Calculated properties

Compound  Symmetry  Case  Theory  Remark  Result
Mn₂VF₆  No. 136  -  r2SCAN+U  -  elastic stiffness C11 109 GPa; elastic stiffness C12 91.0 GPa; elastic stiffness C13 78.3 GPa; elastic stiffness C33 178 GPa; elastic stiffness C44 28.9 GPa; elastic stiffness C66 77.8 GPa
LiYRuH6  F-43m  -  DFT (r2SCAN)  -  G-modulus 49 GPa; Young's modulus E 119 GPa
ordered In₀.₅Al₀.₅Sb₀.₂₅As₀.₇₅  No. 115  +0.75% uniaxial strain along [001]  hybrid DFT (HSE06)  -  lowest optical phonon frequency at Γ (imaginary shown as negative) 41.79 cm-1
scheelite LuNbO4  I41/a  N on O's site  hybrid DFT (HSE06)  further charges may be stable  ε(2+/3+) − Ev 1.02 eV; Ec − ε(2+/3+) 4.33 eV; ε(-/2+) − Ev 1.98 eV; Ec − ε(-/2+) 3.37 eV
Y4Ga3Al  Pmm2  -  DFT (r2SCAN)  -  average volume per atom 24.3 Å³ per atom
pyrite-type RuSe₂  -  nitrogen incorporated on the selenium sublattice  r2SCAN with HSE06 band edges  further charges may be stable  no. of unpaired electrons for defect charge +3 0.00; no. of unpaired electrons for defect charge +2 1; no. of unpaired electrons for defect charge +1 0.00; no. of unpaired electrons for defect charge -1 0.00
CS₂  No. 64  -  rVV10  -  strong optical absorption onset E_onset at 10 μm⁻¹ 2.885 eV; reflectivity R(λ = 589 nm) 21.57 %; real refractive index (589 nm) 2.735; imaginary part of the refractive index at 589 nm 0.000; real refractive index (193 nm) 1.757; imaginary part of the refractive index at 193 nm 0.321
CH14CoN11O7  I41md  -  r2SCAN+rVV10  -  Co 3d electron count per atom (filled states) 7.4; occupied Co 3d band centre relative to the VBM -0.84 eV; C 2p electron count per atom (filled states) 2.1; occupied C 2p band centre relative to the VBM -5.66 eV; O 2p electron count per atom (filled states) 4.5; occupied O 2p band centre relative to the VBM -3.50 eV
ordered Cd₀.₅Zn₀.₅Te₀.₅Se₀.₅  No. 9  -  HSE06+SOC  -  intrinsic σ/τ at 900 K 0.00018 ×10¹⁸ per Ω m s
YSBr  Pmmn  -  r2SCAN+rVV10  -  in-plane electron mass 0.88 mₑ; conduction-band density-of-states effective mass 1.2 mₑ; effective conduction band density of states (300 K) 3.4e+19 per cm³; energy difference between the first and second conduction bands 0.07 eV; hole eff. mass 0.63 mₑ; in-plane hole mass 0.43 mₑ
AgSeO₃  No. 12  -  r2SCAN+rVV10  -  interlayer sliding barrier 10.18 meV/Å^2
W2MoSe4S2  P3m1  -  r2SCAN and r2SCAN+rVV10  -  static k value 11.4
Sc₂CoSb  No. 11  -  DFT (r2SCAN)  -  unscreened plasma frequency 0.33 eV; rms electron group velocity at EF 1.66 ×10⁵ m/s; resistivity–mean free path product (ρλ) 853 ×10⁻¹⁶ Ω m²; lowest plasma frequency ωp 0.25 eV; maximum plasma energy ħω_p 0.45 eV; ρ × λ (best axis) 519 ×10⁻¹⁶ Ω m²
CsLi₂CeCl₆  No. 148  -  r2SCAN+U shifted to the HSE06 gap  -  refractive index perpendicular to the c axis at 589 nm 1.54; refractive index at 589 nm for light polarized along c 1.53
Ge/Zn₀.₉₃₇₅Cd₀.₀₆₂₅Se interface on a (110) GaAs substrate  -  -  HSE06+SOC  -  valence band discontinuity ΔEv (positive if higher in Ge) 1.505 eV; calculated bandgap of Ge 0.711 eV; calculated bandgap of Zn₀.₉₃₇₅Cd₀.₀₆₂₅Se 2.234 eV
La₃RuPd₂  No. 123  -  DFT (r2SCAN)  -  La 5d partial density of states at the Fermi level per eV per La atom 0.50; La 4f partial density of states at the Fermi level per eV per La atom 0.056; Ru 4d partial density of states at the Fermi level per eV per Ru atom 0.41; Pd 4d partial density of states at the Fermi level per eV per Pd atom 0.11
CePmO₂I₂  No. 99  -  r2SCAN+rVV10  4f levels left out  energy above the convex hull 2 meV per atom; theoretical density 6.24 g/cc; total magnetic moment without the Pm 4f contribution 1 μB per formula unit
SiBaOx glass (Si:Ba = 66:34)  -  -  DFT (r2SCAN)  a learned potential made the glass  εs 8.328
TlSrSeI  No. 160  -  r2SCAN+rVV10  -  basal-plane hole effective mass 1.1 mₑ; c-axis hole effective mass 0.42 mₑ
La₂PdRhO₆  No. 12  -  r2SCAN shifted to the HSE06 gap  -  calculated optical absorption onset relative to Eg 0.08 eV; direct optical absorption onset E_onset at 10 μm⁻¹ 1.91 eV; absorption coefficient at 589 nm from direct transitions 19 per μm; ideal solar cell efficiency η (thickness L = 0.5 μm, direct absorption) 25.6 %
FrPaBr₆  No. 166  -  r2SCAN+rVV10  -  Pa 6d electron count per atom (filled states) 2.6; Pa 5f electron count per atom (filled states) 1.6; occupied Pa 5f band centre relative to the VBM -1.05 eV; Br 4p electron count per atom (filled states) 5.2; occupied Br 4p band centre relative to the VBM -1.42 eV
tetragonal Rb₂TeBr₆  -  electrons as charge carriers  HSE06+SOC  -  Seebeck coefficient S at T = 300 K and doping concentration 1e+18 cm⁻³ -522 μV K⁻¹; Seebeck coefficient S at T = 300 K and doping concentration 1e+19 cm⁻³ -326 μV K⁻¹; Seebeck coefficient S at T = 300 K and doping concentration 1e+20 cm⁻³ -146 μV K⁻¹; Seebeck coefficient S at T = 300 K and doping concentration 1e+21 cm⁻³ -40 μV K⁻¹
SrClBr  No. 129  -  PET-MAD-S 1.6 (machine-learned potential)  -  lattice thermal conductivity (κxx + κyy + κzz)/3 at 300 K 1.534 W/(m·K); lattice thermal conductivity perpendicular to the c axis at 300 K 1.583 W/(m·K); lattice contribution to the c-axis thermal conductivity at 300 K 1.437 W/(m·K); direction-averaged lattice contribution to the thermal conductivity at 300 K with every element isotopically pure 1.538 W/(m·K)
Ca₃MoO₆  No. 12  -  hybrid DFT (HSE06)  -  high-frequency dielectric constant 4.08; RI 2.02; n_max − n_min 0.036; optical reflectivity at photon energies below Eg 0.114; αel 15.8 Å³ per formula unit